Computed values

Q: What does r2SCAN+rVV10 give for HgBiAgI6 [P312, No. 149]?
A: The E_form is -0.3 eV atom⁻¹.

Task: estimate the r²SCAN result for NaLiCu2O4 [Cm].
Answer: E_form -1.2 eV atom⁻¹